Computed values

tetragonal NaAu4In2 (I4/mmm); DFT-r2SCAN; density 12.09 g/cm³; energy above competing phases 54 meV/atom; cohesive energy 3.05 eV/atom; states at Fermi level 0.31 per eV per atom
hexagonal GaAl6Sb7 (P6_3); DFT-r2SCAN; density 4.38 g/cm³; energy above competing phases 10 meV/atom; cohesive energy 3.27 eV/atom